Computed values

Zr₂PdPt (Pmn2₁) / r2SCAN meta-GGA / B0: 162 GPa